Calculated properties

Within PBEsol+DMFT at 600 K, MnFeF5 [C2/c] (double counting: following, kelvin: 600) is found to have a magnetic-ion contribution to the states at the poorer edge of the DMFT gap (0 if there is no gap or a wide band sets it) of 25 %. Within PBEsol+DMFT at 600 K with U = 6.2 eV and a fixed double counting, NiFe2Se3 [Pmmn] (u: 6.2, double counting: fixed, kelvin: 600) is found to have a magnetic-ion contribution to the states at the poorer edge of the DMFT gap (0 if there is no gap or a wide band sets it) of 0.00 %. Ni2CrS4 (nickel chromium sulfide) [Imma] was studied in PBEsol+DMFT at 600 K with a fixed double counting, where its magnetic-ion contribution to the states at the poorer edge of the DMFT gap (0 if there is no gap or a wide band sets it) equals 0.00 %. Within PBEsol+DMFT at 600 K with a fixed double counting, L10 NiPd (double counting: fixed, bands: pbesol, kelvin: 600) is found to have a magnetic-ion contribution to the states at the poorer edge of the DMFT gap (0 if there is no gap or a wide band sets it) of 0.00 %. Within PBEsol+DMFT at 600 K with a fixed double counting, Cr4GaC2As [P63/mmc] (double counting: fixed, bands: pbesol, kelvin: 600) is found to have a magnetic-ion contribution to the states at the poorer edge of the DMFT gap (0 if there is no gap or a wide band sets it) of 0.00 %. Within PBEsol+DMFT at 600 K with U = 5.3 eV and a fixed double counting, Zr4MnBi2 intermetallic [I4/mcm] (u: 5.3, double counting: fixed, bands: pbesol, kelvin: 600) is found to have a magnetic-ion contribution to the states at the poorer edge of the DMFT gap (0 if there is no gap or a wide band sets it) of 0.00 %. Within PBEsol+DMFT at 600 K, Ti4CO5 [C2/m] is found to have a magnetic-ion contribution to the states at the poorer edge of the DMFT gap (0 if there is no gap or a wide band sets it) of 0.00 %. Within PBEsol+DMFT at 600 K with a fixed double counting, Li6Nb4Mn5H30 [I-4] (double counting: fixed, bands: pbesol, kelvin: 600) is found to have a magnetic-ion contribution to the states at the poorer edge of the DMFT gap (0 if there is no gap or a wide band sets it) of 0.00 %. Within r²SCAN+DMFT at 600 K, CaMn2F6 (calcium manganese fluoride) [P-3m1] (double counting: following, bands: r2scan, kelvin: 600) is found to have a magnetic-ion contribution to the states at the poorer edge of the DMFT gap (0 if there is no gap or a wide band sets it) of 0.00 %. Within r²SCAN+DMFT at 600 K, TiBO3 [C2/c] (double counting: following, bands: r2scan, kelvin: 600) is found to have a magnetic-ion contribution to the states at the poorer edge of the DMFT gap (0 if there is no gap or a wide band sets it) of 93 %. MnVO3-I (double counting: following, bands: pbesol, kelvin: 600) was studied in PBEsol+DMFT at 600 K, where its magnetic-ion contribution to the states at the poorer edge of the DMFT gap (0 if there is no gap or a wide band sets it) equals 83 %. Within r²SCAN+DMFT at 600 K with a fixed double counting, CoPd5SiB [Pmc21] (double counting: fixed, bands: r2scan, kelvin: 600) is found to have a magnetic-ion contribution to the states at the poorer edge of the DMFT gap (0 if there is no gap or a wide band sets it) of 0.00 %.